Calculations on orthorhombic VRhPt [Amm2, orthorhombic] with DFT (r2SCAN) yield a states at Fermi level with spin-orbit coupling of 0.80 per eV per atom and a cohesive energy with spin-orbit coupling of 5.51 eV/atom. Calculations on monoclinic Na6Ca3U2O12 [C2, monoclinic] with DFT (r2SCAN) yield an electrons per atom (filled shells, U 6d) of 1.8, a band centre from the valence band top (filled shells, U 6d) of -2.93 eV, an electrons per atom (filled shells, U 5f) of 2.5, a band centre from the valence band top (filled shells, U 5f) of -1.67 eV, an electrons per atom (filled shells, O 2p) of 4.9 and a band centre from the valence band top (filled shells, O 2p) of -1.76 eV. Calculations on Ba4Ir2O9 [P-3m1] (at 300 K) with DFT (r2SCAN) yield a cubic forces at classical thermal displacements percent of harmonic of 16, a four phonon percent of heat carrying phonons scattering of 10 and a tunnelling percent of conductivity of 15. With DFT (r2SCAN), we obtain for tetragonal FeRhCu2 [I-4m2, tetragonal] a unscreened plasma energy of free electrons of 5.47 eV, a least unscreened plasma energy over polarisations of 5.03 eV, a lowest plasmon of 6.72 eV, a plasmonic quality −ε1/ε2 at 633 nm of 0.13, a sunlight absorbed by an opaque piece of 37 % and a daylight through a 10 nm film of 17 %. Calculations on orthorhombic PrZn2 [Imma, orthorhombic] with DFT (r2SCAN) yield a rms displacement along one axis at 298 K (Pr) of 0.104 Å and a rms displacement along one axis at 298 K (Zn) of 0.108 Å. With HSE06+SOC, we obtain for hole transport in tetragonal Ag2BeSnSe4 [I-4, tetragonal] a Seebeck coefficient at 900 K (doping 1e+18 per cm³) of 718 μV/K, a Seebeck coefficient at 900 K (doping 1e+19 per cm³) of 520 μV/K, a Seebeck coefficient at 900 K (doping 1e+20 per cm³) of 327 μV/K and a Seebeck coefficient at 900 K (doping 1e+21 per cm³) of 159 μV/K. Calculations on orthorhombic NbV2W3Mo6 [Cmmm, orthorhombic] with DFT (r2SCAN) yield a plasma frequency of 6.39 eV, a rms Fermi velocity of 7.49 ×10⁵ m/s, a resistivity times mean free path of 9.72 ×10⁻¹⁶ Ω m², a lowest plasma frequency of 6.05 eV, a highest plasma frequency of 6.62 eV and a resistivity times mean free path along best axis of 8.85 ×10⁻¹⁶ Ω m². Calculations on a Zn(Au) center (14-fold site) in tetragonal Ca3ScAu4 [P4/mmm, tetragonal] (1 in every 16 substituted) with hybrid DFT (HSE06) (remark: doubtful) yield a density of states within about 0.4 eV of the Fermi level of 0.507 states/eV per atom. With DFT (r2SCAN), we obtain for monoclinic La2ZnPdO6 [P2_1/c, monoclinic] a mean on site force constant (La) of 172 N/m, a mean on site force constant (Zn) of 151 N/m, a mean on site force constant (Pd) of 570 N/m and a mean on site force constant (O) of 161 N/m. Calculations on monoclinic Cu2In2O5 [P2/c, monoclinic] with hybrid DFT (HSE06) yield a sizes of the largest moments within atomic spheres (Cu) of 0.72 μB and a sizes of the largest moments within atomic spheres (O) of 0.14 μB. Calculations on La6FeAu2 [P21/c] with DFT (r2SCAN) yield a resistivity times mean free path along worst axis of 36.5 ×10⁻¹⁶ Ω m². Calculations on FeIr5 [P4/mmm] with DFT (r2SCAN) yield a formation energy of -0.04 eV per atom. Calculations on hexagonal CaIn3 [P6_3/mmc, hexagonal] with DFT (LDA) yield a density of states within about 0.4 eV of the Fermi level of 0.524 states/eV per atom. With HSE06+SOC, we obtain for electron transport in tetragonal Zn2SnTe4 [P-42m, tetragonal] a Seebeck coefficient at 900 K (doping 1e+18 per cm³) of -118 μV/K, a Seebeck coefficient at 900 K (doping 1e+19 per cm³) of -181 μV/K and a Seebeck coefficient at 900 K (doping 1e+20 per cm³) of -121 μV/K. With DFT (r2SCAN), we obtain for orthorhombic Ag5Ga2Sn [Immm, orthorhombic] an interband ε2 (0.5 eV) of 119, an interband ε2 (0.75 eV) of 79, an interband ε2 (1 eV) of 49, an interband ε2 (1.25 eV) of 39, an interband ε2 (1.5 eV) of 29 and an interband ε2 (2 eV) of 16. Calculations on a Vac(Te)⁰ center (site 4 of 4) in monoclinic ordered Sn0.5Ge0.5Te [Pm, monoclinic] (periodic cell with 32 atoms) with hybrid DFT (HSE06) yield a calculated gap between filled and empty levels of 0.000 eV. With DFT (r2SCAN), we obtain for tetragonal Sc2CoPtC [P4/mmm, tetragonal] a states at the Fermi level of 0.43 per eV per atom. With PET-OMat-S+D3(BJ) (machine-learned potential), we obtain for a Bi(Se) center (site 1 of 3) in monoclinic ZrSn3Se8 [P2/m, monoclinic] (1 in every 16 substituted) a substitution energy of 1.00 eV. With DFT (PBEsol), we obtain for a (301)-oriented surface of orthorhombic Sc5Si4 [Pnma, orthorhombic] a work function of 3.63 eV. Calculations on tetragonal Nb3S [I-42m, tetragonal] with DFT (r2SCAN) yield a permittivity at 633 nm (ε1) of -0.94 and a permittivity at 633 nm (ε2) of 34. Calculations on tetragonal YFeGe [I4/mmm, tetragonal] with DFT (r2SCAN) yield a plasma frequency of 2.88 eV, a rms Fermi velocity of 3.31 ×10⁵ m/s, a resistivity times mean free path of 22.2 ×10⁻¹⁶ Ω m², a lowest plasma frequency of 2.47 eV, a highest plasma frequency of 3.06 eV and a resistivity times mean free path along best axis of 19.7 ×10⁻¹⁶ Ω m². With HSEsol, we obtain for cubic AuIn2 [Fm-3m, cubic] (remark: doubtful) a density of states within about 0.4 eV of the Fermi level of 0.249 states/eV per atom. With DFT (r2SCAN), we obtain for orthorhombic Ca2Si [Pnma] an energy above hull of 0.0 meV/atom, a cohesive energy of 3.49 eV/atom and a density of 2.18 g/cm³. In experiments on Ca2Si (Pnma), the density is 2.12 g/cm³ (X-ray density). Calculations on trigonal MgPdF6 [P-31c, trigonal] with hybrid DFT (HSE06) yield a calculated band gap of 4.09 eV.